Simulation summary

crystal; space group; method; remark; result
Fe5Sn; P-3m1; r2SCAN+rVV10; -; "maximum atomic magnetic moment μ_max 2.85 Bohr magnetons; saturation magnetic polarisation Js 1.94 T; magnitude of the spin polarization at the Fermi level 36 %; energy gain of the FM state over the most stable alternative spin configuration 72 meV per magnetic atom"
DySc2Bi; Cmcm; r2SCAN; 4f moments left out; "maximum atomic magnetic moment μ_max 0.39 Bohr magnetons; saturation magnetic polarisation Js 0.00 T; magnitude of the spin polarization at the Fermi level 0.00 %; energy gain of the FM state over the most stable alternative spin configuration -4 meV per magnetic atom"
Ru3P2; P-4m2; r2SCAN; the magnetic order is undecided; "maximum atomic magnetic moment μ_max 0.86 Bohr magnetons; saturation magnetic polarisation Js 0.42 T; magnitude of the spin polarization at the Fermi level 37 %; energy gain of the FM state over the most stable alternative spin configuration 4 meV per magnetic atom"
Nd2Mg; Cmcm; r2SCAN+rVV10; 4f moments left out; "maximum atomic magnetic moment μ_max 0.05 Bohr magnetons; saturation magnetic polarisation Js 0.02 T; magnitude of the spin polarization at the Fermi level 0.00 %"
Sr7CrTa4V4O24; Pc; r2SCAN+U; -; "maximum atomic magnetic moment μ_max 3.00 Bohr magnetons; saturation magnetic polarisation Js 0.00 T; energy gain of the FM state over the most stable alternative spin configuration -24 meV per magnetic atom"
FeP3N6; Ibam; r2SCAN+rVV10; -; "maximum atomic magnetic moment μ_max 0.89 Bohr magnetons; saturation magnetic polarisation Js 0.12 T"
ScVO3; R-3; r2SCAN; the magnetic order is undecided; "maximum atomic magnetic moment μ_max 1.51 Bohr magnetons; saturation magnetic polarisation Js 0.00 T; energy gain of the FM state over the most stable alternative spin configuration 0.0 meV per magnetic atom"
YMnTe3; P-1; r2SCAN+rVV10; -; "maximum atomic magnetic moment μ_max 4.35 Bohr magnetons; saturation magnetic polarisation Js 0.00 T; energy gain of the FM state over the most stable alternative spin configuration -29 meV per magnetic atom"
Ce2Ta3V3S12; P-62m; r2SCAN; -; "maximum atomic magnetic moment μ_max 1.48 Bohr magnetons; saturation magnetic polarisation Js 0.06 T; magnitude of the spin polarization at the Fermi level 35 %; energy gain of the FM state over the most stable alternative spin configuration -90 meV per magnetic atom"
V2Al3; C2/m; r2SCAN; -; "maximum atomic magnetic moment μ_max 1.21 Bohr magnetons; saturation magnetic polarisation Js 0.00 T; magnitude of the spin polarization at the Fermi level 0.00 %; energy gain of the FM state over the most stable alternative spin configuration -32 meV per magnetic atom"
Cm6NiAs2; P-62m; r2SCAN; -; "maximum atomic magnetic moment μ_max 7.25 Bohr magnetons; saturation magnetic polarisation Js 2.37 T; magnitude of the spin polarization at the Fermi level 27 %; energy gain of the FM state over the most stable alternative spin configuration 24 meV per magnetic atom"
Fe3Rh5Si2; R-3m; r2SCAN; -; "maximum atomic magnetic moment μ_max 3.29 Bohr magnetons; saturation magnetic polarisation Js 0.00 T; magnitude of the spin polarization at the Fermi level 0.00 %; energy gain of the FM state over the most stable alternative spin configuration -26 meV per magnetic atom"
NiPtS2; C2/m; r2SCAN+rVV10; -; "maximum atomic magnetic moment μ_max 1.24 Bohr magnetons; saturation magnetic polarisation Js 0.00 T; energy gain of the FM state over the most stable alternative spin configuration -94 meV per magnetic atom"
BaMnTeO6; P312; r2SCAN; -; "maximum atomic magnetic moment μ_max 2.51 Bohr magnetons; saturation magnetic polarisation Js 0.00 T; energy gain of the FM state over the most stable alternative spin configuration -3 meV per magnetic atom"
Ba3Ni2O5; Pmma; r2SCAN+U; -; "maximum atomic magnetic moment μ_max 1.52 Bohr magnetons; saturation magnetic polarisation Js 0.00 T; energy gain of the FM state over the most stable alternative spin configuration -122 meV per magnetic atom"
Gd3InO6; R-3; r2SCAN; -; "maximum atomic magnetic moment μ_max 6.85 Bohr magnetons; saturation magnetic polarisation Js 0.00 T; energy gain of the FM state over the most stable alternative spin configuration -4 meV per magnetic atom"